DFT results

Compound & Symmetry & System & Method & Remark & Formation energy with Fermi level in mid gap [eV] \\
\hline
half-Heusler NiSnZr & - & vacancy on the zirconium sublattice, in the growth environment that most promotes this defect & r2SCAN with HSE06 band edges & further charges may be stable & 3.35 \\
scheelite-type F$_4$SrZn & - & interstitial hydrogen atom, in the growth environment that most promotes this defect & r2SCAN with HSE06 band edges & - & 0.42 \\
Ag$_2$AlGaTe$_4$ & I$\bar{4}$, no. 82 & magnesium on the gallium site, in the growth environment that most promotes this defect & r2SCAN+rVV10 with HSE06 band edges & - & 0.07 \\
Cd$_2$Mg$_2$Se$_3$Te & C2, no. 5 & fluorine on the selenium site, 4c site at fractional coordinates (0.25, 0.24, 0.26), growth optimized for forming this defect & r2SCAN+rVV10 with HSE06 band edges & - & 1.11 \\